Formula & Symmetry & Method & Remark & Result \\
\hline
AlBN2 & P-6m2 & r²SCAN+D3(BJ) & - & cell volume 49.39 Å³; number of atoms in the cell 4 \\
NiGaMo$_{2}$O$_{8}$ (nickel gallium molybdenum oxide) & P1 & r²SCAN+U & - & unit cell volume 253.4 Å³; number of atoms in the cell 24 \\
CaMg$_{2}$Cu$_{4}$ intermetallic & I4/mmm & DFT (PBEsol) & - & volume of the unit cell 230.9 Å³; number of atoms in the cell 14 \\
Ca$_{2}$OS & Pmmn & MACE-MPA-0 (machine-learned potential) & - & volume of the conventional unit cell 154.1 Å³; number of formula units Z 2 \\
ordered Ge$_{0.5}$Si$_{0.5}$O$_{2}$ & P2$_{1}$/c & PET-OMAD-S (machine-learned potential) & - & volume of the unit cell (12 atoms) 103.3 Å³ \\
Ga$_2$Au$_2$Ce & I4/mmm & OFR2 & - & unit cell volume (10 atoms) 199.0 Å³; volume per atom 19.90 Å³ \\
BaSnO$_{2}$ (barium tin oxide) & Pmmn & hybrid DFT (HSE06) & - & volume of the unit cell (Z = 2) 197.5 Å³ \\
CaLaRu$_{4}$P$_{4}$ (calcium lanthanum ruthenium phosphide) & Cmmm & hybrid DFT (HSE06) & - & unit-cell volume (20 atoms) 329.0 Å³ \\
PtGe (platinum germanide) & P6$_{3}$mc & DFT (PBE) & - & unit cell volume 71.49 Å³; number of formula units Z 2 \\
Nb$_{12}$AlGe$_{2}$Te & Fm-3 & DFT (PBEsol) & - & unit cell volume (Z = 4) 1090 Å³ \\
SrCu2Al & R-3m & DFT (r2SCAN) & - & unit cell volume (hexagonal axes) 253.7 Å³; number of formula units Z 3; volume per atom 21.14 Å³ \\
Ba$_{2}$Ti$_{3}$MnAs$_{4}$O$_{2}$ & Fmmm & DFT (r2SCAN) & doubtful & unit cell volume (Z = 4) 958.0 Å³ \\
ordered Sn$_{0.5}$Si$_{0.5}$O$_{2}$ & P2$_{1}$ & MACE-MPA-0 (machine-learned potential) & - & cell volume V (12 atoms) 214.9 Å³ \\
YSc2AlN4 & C2/m & DFT (PBE) & - & unit cell volume (Z = 2) 187.1 Å³ \\
Rb$_{2}$NaRhBr$_{6}$ (rubidium sodium rhodium bromide) & P-3m1 & DFT (r2SCAN) & - & volume of the unit cell (Z = 1) 333.0 Å³ \\
SrCa$_{4}$Bi$_{2}$O$_{2}$ (strontium calcium bismuth oxide) & Pmm2 & SCAN & - & cell volume V 225.5 Å³; number of formula units Z 1; volume per atom 25.06 Å³ \\
SiSn & Pm-3m & DFT (PBE) & - & unit cell volume 42.48 Å³; number of formula units Z 1 \\
LiSn$_{4}$S$_{8}$ (lithium tin sulfide) & F-43m & DFT (r2SCAN) & - & unit cell volume (Z = 4) 1185 Å³ \\
BaOsO5 & R32 & r²SCAN+rVV10 & - & unit cell volume (hexagonal axes) 305.1 Å³; number of formula units Z 3 \\
Ba$_{2}$PdTeO$_{6}$ & C2/m & DFT (r2SCAN) & - & cell volume V 598.8 Å³; number of atoms in the cell 40; volume per atom 14.97 Å³ \\
face-centered cubic Tc & - & DFT (PBE) & - & volume of the unit cell 57.90 Å³; number of atoms in the cell 4 \\
Sc$_{4}$CS$_{2}$ & Cmmm & DFT (r2SCAN) & - & cell volume V (14 atoms) 257.8 Å³; volume per atom 18.41 Å³ \\
NbCl$_{4}$ (niobium chloride) & C2/m & r²SCAN+D3(BJ)-ATM & - & unit cell volume 496.5 Å³; number of formula units Z 4 \\
CaZr$_{4}$Zn$_{5}$ intermetallic & P4/mmm & DFT (PBEsol) & - & cell volume V (10 atoms) 187.4 Å³; volume per atom 18.74 Å³ \\
CsZnAmTe$_{3}$ (cesium zinc americium telluride) & Cmcm & r²SCAN+rVV10 & - & unit cell volume 877.9 Å³; number of atoms in the cell 24 \\
RbO$_{3}$Br & R3m & optB88-vdW & - & conventional cell volume (hexagonal axes) 267.1 Å³; number of formula units Z 3; volume per atom 17.80 Å³ \\
V$_{3}$Se (vanadium selenide) & Pm-3n & DFT (PBEsol) & - & unit-cell volume (8 atoms) 101.6 Å³; volume per atom 12.70 Å³ \\
rhombohedral BaTiO$_{3}$ & R3m & r²SCAN+U & - & unit cell volume (hexagonal axes, Z = 3) 195.0 Å³ \\
Ta2MoAl7Co & Cm & hybrid DFT (HSE06) & - & cell volume V 330.3 Å³; number of atoms in the cell 22 \\
Mg2PtAg3O6 & C2/m & DFT (PBEsol) & - & volume of the conventional unit cell (24 atoms) 297.4 Å³ \\
TaO (tantalum oxide) & Pm-3m & PET-OMAD-S (machine-learned potential) & - & volume of the unit cell (Z = 3) 73.41 Å³ \\
La2MnO4 & I4/mmm & DFT (r2SCAN) & not the ground state & cell volume 207.8 Å³; number of formula units Z 2 \\